Calculated properties

Q: What does r²SCAN give for SnRh9Ti2 (space group P4/mmm)?
A: The reflectance (450 nm) is 66 %, the reflectance (550 nm) is 65 %, the reflectance (633 nm) is 67 % and the reflectance (650 nm) is 67 %.

Task: estimate the r²SCAN result for Zn4RuY2 (space group P4/nmm).
Answer: reflectance (450 nm) 56 %, reflectance (550 nm) 53 %, reflectance (633 nm) 59 % and reflectance (650 nm) 58 %

Task: estimate the r²SCAN result for InRu5Zr4 (space group P4/mmm).
Answer: reflectance (450 nm) 52 %, reflectance (550 nm) 49 %, reflectance (633 nm) 49 % and reflectance (650 nm) 50 %

Q: What does r²SCAN give for BaRu2Ga2B (space group P4/mmm)?
A: The reflectance (450 nm) is 42 %, the reflectance (550 nm) is 38 %, the reflectance (633 nm) is 43 % and the reflectance (650 nm) is 43 %.

Task: estimate the r²SCAN result for ZnRhNiFe (space group F-43m).
Answer: reflectance (450 nm) 67 %, reflectance (550 nm) 60 %, reflectance (633 nm) 53 % and reflectance (650 nm) 53 %

Task: estimate the r²SCAN result for V6C2N (space group P-3m1).
Answer: reflectance (450 nm) 56 %, reflectance (550 nm) 57 %, reflectance (633 nm) 57 % and reflectance (650 nm) 57 %

Task: estimate the r²SCAN result for CoFe4 (space group R-3m).
Answer: reflectance (450 nm) 50 %, reflectance (550 nm) 54 %, reflectance (633 nm) 56 % and reflectance (650 nm) 57 %

Q: What does r²SCAN give for Ag4SrSi2 (space group Cmmm)?
A: The reflectance (450 nm) is 50 %, the reflectance (550 nm) is 52 %, the reflectance (633 nm) is 53 % and the reflectance (650 nm) is 53 %.